First-principles data

Crystal & Symmetry & Case & expt. & Method & Remark & Result \\
\hline
cupric oxide & I4/m, #87 & - & CuO (C2/c): cohesive energy = 3.86 eV per atom (298 K), density = 6.48 g/cm³ & r²SCAN & - & energy above the convex hull 86 meV atom⁻¹; cohesive energy 4.05 eV/atom; ρ 5.85 g/cm^3 \\
Mg2ZnTeO6 & R3 & - & - & r²SCAN & - & bulk modulus K 147 GPa \\
In4LaY & F-43m, #216 & - & - & PET-MAD-S 1.6 (machine-learned potential) & - & isotropic aggregate VP 3.805 km s⁻¹; polycrystalline shear wave velocity 2.109 km s⁻¹; θD from elastic constants 234.8 K \\
MgSnPAs & Cc & (010) surface, 4.2 Å film & - & r²SCAN & - & γ_surf 0.6 J/m² \\
Rb2KPaS4 & P2/m, #10 & - & - & r2SCAN+rVV10 & - & energy above the convex hull 28 meV atom⁻¹; cohesive energy 4.42 eV/atom; ρ 3.94 g/cm^3; ΔEf with SOC -1.709 eV/atom \\
ordered Hg0.5Zn0.5S & Pmn2_1, #31 & F-for-S substitution (F_S), 2a site at x = 0, y = 0.11, z = 0.61, growth conditions giving the lowest defect formation energy & - & r2SCAN with HSE06 band edges & - & formation energy (EF = Eg/2) 0.49 eV \\
Mg2AgGa3 & Pmm2, #25 & - & - & r²SCAN & - & Ag 4d electron count per atom (filled states) 9.8; occupied Ag 4d band centre relative to EF -5.74 eV; Ga 4s electron count per atom (filled states) 1.3; occupied Ga 4s band centre relative to EF -6.51 eV; Ga 4p electron count per atom (filled states) 2.7; occupied Ga 4p band centre relative to EF -3.54 eV \\
tetragonal silicon disulfide & - & (001) in-plane biaxial strain of +1.6% & - & r²SCAN & - & calculated direct gap Eg,dir 3.788 eV \\
DyMgNi4 & F-43m, #216 & - & - & r²SCAN & - & ⟨ε2^inter⟩ (λ = 800–2500 nm) 52.6; spectrally averaged (700–1350 nm) volume-normalised absorption of a small nanosphere in water 4.2 μm² per μm³; spectrally averaged (400–700 nm) volume-normalised absorption of a small nanosphere in water 21.3 μm² per μm³ \\
Ag4Li2InGa & Cmmm & on the lattice of Ag4Zn2InGa & - & LDA & - & electronic DOS in a window of about ±0.2 eV centered on the Fermi energy 0.322 states/eV per atom \\
thorium(IV) nitride & R-3m, #166 & evaluated at temperature T = 600 K & - & r²SCAN & - & lattice contribution to the thermal conductivity along a within one grain of size 100 nm 2.5 W/(m·K); phonon thermal conductivity in the b direction inside one 100 nm grain 2.5 W/(m·K); lattice contribution to the thermal conductivity along c within one grain of size 100 nm 1.8 W/(m·K) \\
Sc5CO5 (010) & C2/m, #12 & - & - & r²SCAN & - & vacuum work function 1.9 eV \\
Sc3ZrZn4 & P4/mmm, #123 & - & - & r²SCAN & - & reflectance at 450 nm 48 %; reflectance at 550 nm 51 %; reflectance at 633 nm 51 %; reflectance at 650 nm 51 % \\
half-Heusler GdNiBi & - & - & - & HSE06 & - & calculated Eg 0.4 eV \\
LaLuAl2O6 & P4/mmm, #123 & under 3 GPa & - & PBEsol & - & cell volume per atom 10 Å³/atom \\
C24H28O11S2 & C2 & - & - & r2SCAN+rVV10 & - & C 2p electron count per atom (filled states) 2.8; carbon 2p band centre (filled states only, valence band top at zero) -4.33 eV; H 1s electron count per atom (filled states) 0.7; hydrogen 1s band centre (filled states only, valence band top at zero) -4.71 eV; O 2p electron count per atom (filled states) 4.6; oxygen 2p band centre (filled states only, valence band top at zero) -3.35 eV \\
Ir2CuO6 & P4_2/mnm, #136 & - & - & r²SCAN & - & cell volume per atom 10 Å³/atom \\
CaHf2O2N2 & R-3m, #166 & - & - & HSE06 & - & calculated minimum direct band gap 4.01 eV \\
Ca2PdSnO6 & P2_1/c, #14 & - & - & r2SCAN shifted to the HSE06 gap & - & long-wavelength index of refraction 2.39; high-frequency relative permittivity 5.72; optical constant n at 589 nm 2.59; long-wavelength Δn 0.021; birefringence at a wavelength of 589 nm 0.029; photon energy hν at the 1 per micron onset of direct absorption 2.80 eV \\
KMoO3(IO3) & P2_1/c, #14 & K 2p XPS peak, reference: potassium, in space group 229 & - & r²SCAN & - & binding energy below the valence band edge 290.53 eV; BE shift -4.07 eV; initial-state CLS -5.68 eV; screening contribution to ΔEB 1.61 eV \\
CH4Co2O7P2 & C2/c, #15 & - & - & r2SCAN+rVV10 & - & bulk modulus K 81 GPa \\
CsGdMnS3 & Cmcm & - & - & HSE06 & - & calculated minimum direct band gap 3.13 eV \\
amorphous La2O3-doped SiO2 (21.2 mol% La2O3) & - & - & - & r2SCAN+rVV10 & a learned potential made the glass & ion-clamped dielectric constant 2.98; εs 10.4 \\
SrCuAtO6 & P312, #149 & - & - & r2SCAN+U & - & average atomic basin volume of strontium from Bader analysis 17.8 Å3; average atomic basin volume of copper from Bader analysis 7.7 Å3; average atomic basin volume of astatine from Bader analysis 11.4 Å3; average atomic basin volume of oxygen from Bader analysis 15.4 Å3 \\
La3Te2O & C2/m, #12 & - & - & BEEF-vdW & - & electronic DOS in a window of about ±0.4 eV centered on the Fermi energy 0.599 states/eV per atom \\
LaAgZn2Al & Imm2, #44 & - & - & r²SCAN & - & product of resistivity and electron mean free path along the least favourable axis 13.3 ×10⁻¹⁶ Ω m² \\
Ni2PdS4 & Cmmm, #65 & under 6 GPa & - & PBEsol+DMFT & - & calculated Eg 0.0 eV \\
thallium gallium telluride & I4/mcm, #140 & evaluated at temperature T = 300 K & - & r2SCAN+rVV10 & - & cutoff frequency for 50% of the phonon heat transport 43 cm^-1; cutoff frequency for 90% of the phonon heat transport 189 cm^-1 \\
Na2TlNbSe4 & Fmm2 & - & - & r2SCAN+rVV10 & - & energy above the convex hull 17 meV atom⁻¹; cohesive energy 3.75 eV/atom; ρ 5.07 g/cm^3; ΔEf with SOC -0.962 eV/atom \\
Cr(Se2O5)(HSeO3) & P2_1/c, #14 & - & - & r2SCAN+U shifted to the HSE06 gap & - & photon energy hν at the 1 per micron onset of direct absorption 4.76 eV; calculated absorption threshold measured from the band-gap energy 0.07 eV; α at 589 nm (direct transitions only) 0.00 per μm; maximum theoretical PV efficiency for a 0.5-micrometer-thick absorber (direct absorption only) 0.0 % \\
ScPt5Sb & P4/mmm, #123 & - & - & r²SCAN & - & cell volume per atom 17 Å³/atom \\
Sc2Tl2SSe3 & P3m1 & - & - & PBEsol & - & lowest ω_opt(Γ) (< 0 if imaginary) 35.28 cm^-1 \\